| compound | space group | method | cell volume V (28 atoms) [Å³] |
|---|---|---|---|
| Ga₈Au₃Y₃ | Immm | r2SCAN | 522.8 |